{"compound": "CuAgGa", "space_group": "C2/m", "method": "r2SCAN", "electric field gradient V_zz at Cu [×10²¹ V/m²]": -0.99, "asymmetry parameter of the electric field gradient at Cu": 0.41, "magnitude of C_Q(Cu) [MHz]": 5.26, "highest-frequency Cu NQR line [MHz]": 2.70, "electric field gradient V_zz at Ag [×10²¹ V/m²]": -3.87, "asymmetry parameter of the electric field gradient at Ag": 0.54}